Formula	Symmetry	Functional	Result
cubic strontium titanate	Pm-3m, No. 221	PET-MAD-S 1.6+D3(BJ) (machine-learned potential)	unit cell volume (5 atoms) 59.00 Å³; volume per atom 11.80 Å³
Cu3VS3Se	R3m, No. 160	PET-OMat-S (machine-learned potential)	unit cell volume (hexagonal axes) 488.8 Å³; number of formula units Z 3; volume per atom 20.37 Å³
rock-salt hafnium carbide	Fm-3m, No. 225	BLYP	unit cell volume 103.8 Å³; number of formula units Z 4
α-boron suboxide	-	vdW-DF-cx	unit cell volume (hexagonal axes) 309.5 Å³; number of formula units Z 6
Ti2S2TeSe	Pmc2_1, No. 26	rev-vdW-DF2	unit cell volume 263.0 Å³; number of formula units Z 2
YGeS	I4/mmm, No. 139	r2SCAN	unit cell volume 251.5 Å³; number of atoms in the cell 12
Rb2Ag2ZrSeS3	P1, No. 1	r2SCAN+rVV10	unit cell volume (9 atoms) 248.0 Å³; volume per atom 27.55 Å³
Ga4Sb3P	P-43m	r2SCAN+rVV10	unit cell volume (8 atoms) 209.2 Å³; volume per atom 26.15 Å³